With AM05, we obtain for Mg₃HfTi₂Ag₆ (Cmmm, No. 65) a net magnetic moment μ of 0.1 μ_B/atom.
With PBEsol+SOC, we obtain for CaCoPtO₆ (P312, No. 149) a theoretical electronic band gap of 0.0 eV.
With r2SCAN+rVV10, we obtain for YbAuSn (P6̄m2, No. 187) a modulus of rigidity (G) of 40 GPa and a Young's modulus (Y) of 103 GPa.
With DFT (r2SCAN), we obtain for W₃Rh₅ (Amm2, No. 38) (at 3 GPa) a first-shell W bond distance (max.) of 2.799 Å and a ΔV/V of -0.942 %.
Calculations on Ca₂Pt₃AuSi₄ (P4̄m2, No. 115) with DFT (r2SCAN) yield a theoretical SOC-corrected band gap of 0.00 eV.
Calculations on SrPbAlNbO6 (F-43m) with SevenNet-l3i5 (machine-learned potential) yield an arithmetic mean of the Voigt and Reuss shear moduli of 85.73 GPa, a VRH-averaged elastic modulus E of 219.7 GPa, a highest Γ-point phonon frequency of the simulation cell of 793.0 cm^-1, a VRH Poisson's ratio of 0.281, a longitudinal sound speed in the polycrystalline material of 6.406 km s⁻¹ and a polycrystalline shear wave velocity of 3.535 km s⁻¹.
Calculations on LaMnAl₆ (P4/mmm, No. 123) (spins alternating (110) planes) with r2SCAN+rVV10 yield an electronic density of states near the Fermi level (within about 0.4 eV) of 0.458 states/eV per atom and a largest single-site spin moment (m_max) of 2.877 μB.
Calculations on ThRu₃Si₂ (P6/mmm, No. 191) with DFT (r2SCAN) yield a thorium 6d density of states at the Fermi energy per eV per thorium atom of 0.29, a thorium 5f density of states at the Fermi energy per eV per thorium atom of 0.15, a ruthenium 4d density of states at the Fermi energy per eV per ruthenium atom of 0.69 and a silicon 3p density of states at the Fermi energy per eV per silicon atom of 0.17.
With DFT (r2SCAN), we obtain for Co₄Ni₃Pt (Pmma, No. 51) a Drude plasma frequency of 5.43 eV, an rms Fermi velocity ⟨v_F²⟩^(1/2) of 4.57 ×10⁵ m/s, a resistivity–mean free path product (ρλ) of 9.98 ×10⁻¹⁶ Ω m², a ħω_p,min of 5.22 eV, a max. plasma freq. of 5.81 eV and a resistivity scaling figure of merit ρλ for the best axis of 8.13 ×10⁻¹⁶ Ω m².
Calculations on Ta₅RuRh₄ (P4/mmm, No. 123) with DFT (r2SCAN) yield an imaginary part of the interband dielectric function at 0.5 eV of 81, an imaginary part of the interband dielectric function at 0.75 eV of 29, an imaginary part of the interband dielectric function at 1 eV of 19, an imaginary part of the interband dielectric function at 1.25 eV of 17, an imaginary part of the interband dielectric function at 1.5 eV of 16 and an imaginary part of the interband dielectric function at 2 eV of 25.
With r2SCAN with HSE06 band edges, we obtain for a N atom occupying an O lattice site in Ba₃Y₂O₆ (I4/mmm, No. 139) (site 4e at 0 0 0.3) (remark: further charges may be stable) a ZPL position for electron capture by a center of charge 0 of 2.17 eV, a lattice relaxation energy for electron capture by the 0 charge state of 0.98 eV, an average vibrational quantum for electron capture by a centre of charge 0 of 36 meV, a S (Huang–Rhys, lower bound) for e⁻ capture at q = 0 of 27.4, a classical ΔEb for nonradiative electron capture at charge 0 of 0.36 eV and a luminescence peak if a centre of charge 0 captures an electron radiatively of 1.19 eV.
With r2SCAN+rVV10, we obtain for Cmcm BaPd(010) on P63/mcm Ti5Si3(10-10) a W_sep of 1.67 J/m^2, a d_min (film–substrate) of 2.56 Å and a contact potential difference (CPD) of -1.61 eV.
Calculations on conduction electrons in NaLiS (P4/nmm, No. 129) with HSE06 + SOC yield a Seebeck coefficient S at T = 300 K and doping concentration 1e+18 cm⁻³ of -348 μV/K, a Seebeck coefficient S at T = 300 K and doping concentration 1e+19 cm⁻³ of -164 μV/K and a Seebeck coefficient S at T = 300 K and doping concentration 1e+20 cm⁻³ of -46 μV/K.
Calculations on Y₄InSnN (Cmcm, No. 63) with DFT (r2SCAN) yield a theoretical electronic band gap of 0.0 eV.
With DFT (r2SCAN), we obtain for Bi2Al4O9 (Pbam) a fixed-lattice dE_VBM/dT at 300 K of 0.30 meV/K, a zero-point renormalization of the valence band maximum at fixed lattice parameters of 244 meV and a VB edge energy shift ΔEv at 300 K excluding lattice expansion of 294 meV.
With DFT (r2SCAN), we obtain for the (111) surface of LaNiSb (F-43m) (ending in La over Ni) a work function of 2.4 eV.
Calculations on ScHf₂Zn₃ (P4/mmm, No. 123) with DFT (r2SCAN) yield an imaginary part of the interband dielectric function at 0.5 eV of 17, an imaginary part of the interband dielectric function at 0.75 eV of 17, an imaginary part of the interband dielectric function at 1 eV of 22, an imaginary part of the interband dielectric function at 1.25 eV of 27, an imaginary part of the interband dielectric function at 1.5 eV of 28 and an imaginary part of the interband dielectric function at 2 eV of 23.
With DFT (r2SCAN), we obtain for HfZrBiP (P3̄m1, No. 164) a Drude plasma frequency of 2.39 eV, an rms Fermi velocity ⟨v_F²⟩^(1/2) of 4.40 ×10⁵ m/s, a resistivity–mean free path product (ρλ) of 43.1 ×10⁻¹⁶ Ω m², a ħω_p,min of 2.20 eV, a max. plasma freq. of 2.48 eV and a resistivity scaling figure of merit ρλ for the best axis of 39.6 ×10⁻¹⁶ Ω m².
With r2SCAN-L, we obtain for Pb₄CdTe₅ (C2/m, No. 12) a theoretical electronic band gap of 0.8 eV.
Calculations on Rb₃NpF₇ (Cm, No. 8) with DFT (r2SCAN) yield an energy above the convex hull of 0.0 meV atom⁻¹, an atomization energy per atom of 4.66 eV atom⁻¹, a theoretical density of 4.42 g/cm3 and an E_form (SOC) of -3.500 eV atom⁻¹.
Calculations on Y₃VO₆ (R3̄, No. 148) (at 600 K) with r2SCAN+U yield a lattice thermal conductivity of 2.6 W m-1 K-1, a κ_lat without phonon-isotope scattering of 2.6 W m-1 K-1, a phonon thermal conductivity κph in grains of size 100 nm of 2.3 W m-1 K-1, a lattice thermal diffusivity αL of 0.91 mm²/s, a heat capacity at constant volume (Cv) of 2.87 MJ/(m³ K) and a heat-capacity-weighted anharmonic linewidth-to-frequency ratio in percent of 6.1.
Calculations on NiPdAuZn (F4̄3m, No. 216) with DFT (r2SCAN) yield a CIE L* of 79, a CIELAB a* of -3, a b* of 0.00 and a C* (CIELAB color) of 3.
Calculations on NbF5 (C2/m) with r2SCAN+D4 yield a heat of formation of -3.4 eV atom⁻¹. Experimentally, it has a formation enthalpy of -1813.8 kJ/mol (298 K).
With r2SCAN+U, we obtain for the (10-11) surface of Ag4Mn3O8 (R32) (remark: may be polar) a surface energy γ of 0.9 J/m^2.